formula, space group, case, method, theoretical photodiode band gap [eV]
orthorhombic LaGaGeO₅, Pbam, "wavelength: 193, thickness: 1200, diameter: 40, bias: 3, gap: HSE06, bands: semilocal", "HSE06, with r2SCAN's spin-orbit correction", 4.98